non-crystalline SiO2–B2O3–SrO (63.6 mol% SiO2, 13.6 mol% B2O3, 22.7 mol% SrO); r2SCAN+rVV10 (remark: a learned potential made the glass); volumetric mass density 2.742 g/cm3; Young's modulus (Y) 55.072 GPa; mean number of nearest neighbours around a cation 4.351; average bond length 1.887 angstrom; energy of formation from the elements -2.961 eV/atom
α2-Au3Zn; DFT-r2SCAN; ρ_calc 16.39 g/cm3; energy above the convex hull of competing phases -19 meV/atom; energy of cohesion 3.08 eV/atom; DOS(E_F) 0.19 per eV per atom
amorphous Fe51Co35Ta14; DFT-r2SCAN (remark: a learned potential made the glass; some cells are partly ordered); density d 9.94 g/cm3
amorphous Zn48Ga22Sn18In12 oxide; r2SCAN+rVV10 (remark: a learned potential made the glass); volumetric mass density 5.889 g/cm3; Young's modulus (Y) 105.230 GPa; mean number of nearest neighbours around a cation 4.763; average bond length 2.009 angstrom; energy of formation from the elements -1.743 eV/atom
a-Ir39Ti33Zr28 (at.%); DFT-r2SCAN (remark: a learned potential made the glass); density d 10.9 g/cm3
CaCu2AuTc4O12 [Immm]; r2SCAN+U; ρ_calc 7.25 g/cm3; energy above the convex hull of competing phases 100 meV/atom
CuV6O15 [P1]; DFT-r2SCAN; ρ_calc 3.86 g/cm3; energy above the convex hull of competing phases 7 meV/atom; energy of cohesion 5.76 eV/atom; DOS(E_F) 0.09 per eV per atom
YMo2N3 [P-3]; DFT-r2SCAN; ρ_calc 7.32 g/cm3; energy above the convex hull of competing phases 34 meV/atom; energy of cohesion 5.98 eV/atom; DOS(E_F) 0.11 per eV per atom
half-Heusler TiPtGe; r2SCAN+rVV10; ρ_calc 10.05 g/cm3; energy above the convex hull of competing phases -211 meV/atom; energy of cohesion 5.99 eV/atom
Ru2Ni9As [P4/mmm]; DFT-PBEsol; ρ_calc 10.01 g/cm3; average nearest-neighbor distance ⟨d_NN⟩ 2.503 angstrom; lattice constant a 3.539 angstrom; c 10.66 angstrom; mean Ru-site bond distance (CN = 12) 2.507 angstrom
La2WO5 [Pmmm]; DFT-r2SCAN; ρ_calc 7.36 g/cm3; energy above the convex hull of competing phases 75 meV/atom; energy of cohesion 6.91 eV/atom
non-crystalline Ge17Te15Se68 (at.%); r2SCAN+rVV10 (remark: a learned potential made the glass); density d 4.49 g/cm3